Computed values

FeMo8 in I4/mmm was studied in r2SCAN+SOC, where its m_orb(Fe) for M ∥ c equals 0.071 μB and its iron orbital moment m_orb for S ∥ a equals 0.065 μB.
SnFe6V in P4/mmm was studied in r2SCAN+SOC, where its m_orb(V) for M ∥ c equals -0.024 μB, its m_orb(Sn) for M ∥ c equals 0.002 μB, its vanadium orbital moment m_orb for S ∥ a equals -0.027 μB and its tin orbital moment m_orb for S ∥ a equals 0.002 μB.
TcCs2I2Br4 in I4/mmm was studied in r2SCAN+SOC, where its m_orb(Br) for M ∥ c equals 0.001 μB and its bromine orbital moment m_orb for S ∥ a equals 0.003 μB.
Sn2CrF6 in C2/c was studied in r2SCAN+SOC, where its Cr orbital moment for magnetization along the b axis equals -0.033 μB.
RuMn2As in F-43m was studied in r2SCAN+SOC, where its m_orb(Ru) for M ∥ [1 −1 1] equals -0.041 μB.
Within r2SCAN+SOC, GaIrCoMn in F-43m is found to have a m_orb(Ir) for M ∥ [1 −1 1] of -0.004 μB.
Within r2SCAN+SOC, CoFe4Si in P4/mmm is found to have a m_orb(Co) for M ∥ c of 0.059 μB and a cobalt orbital moment m_orb for S ∥ a of 0.061 μB.
Al2CuCr in P4/mmm was studied in r2SCAN+SOC, where its m_orb(Cu) for M ∥ c equals 0.006 μB and its copper orbital moment m_orb for S ∥ a equals 0.006 μB.
Within r2SCAN+SOC, TiV4Ru5 in P4/mmm is found to have a m_orb(Ti) for M ∥ c of -0.004 μB and a titanium orbital moment m_orb for S ∥ a of -0.004 μB.
ScTiCo2 in P4/mmm was studied in r2SCAN+SOC, where its m_orb(Co) for M ∥ c equals 0.040 μB and its cobalt orbital moment m_orb for S ∥ a equals 0.040 μB.
Within r2SCAN+SOC, FeHf6Te2 in P-62m is found to have a m_orb(Fe) for M ∥ c of 0.049 μB and an iron orbital moment m_orb for S ∥ a of 0.052 μB.
PdVSe4 in Cm was studied in r2SCAN+SOC, where its V orbital moment for magnetization along the b axis equals -0.020 μB.